Computed values

When lithium nickel dioxide (LiNiO2) [C2/m] is calculated with r²SCAN, the theoretical density is 4.87 g/cm3, the formation energy with respect to competing phases is 6 meV per atom and the cohesion energy is 4.53 eV atom⁻¹. Experiment gives LiNiO2 (layered, R-3m) a density of 4.7 g/cm³. We ran r²SCAN+rVV10 on Hg3SeTe2 [P3_112] and found that its theoretical density is 8.84 g/cm3, its formation energy with respect to competing phases is 20 meV per atom and its cohesion energy is 1.83 eV atom⁻¹.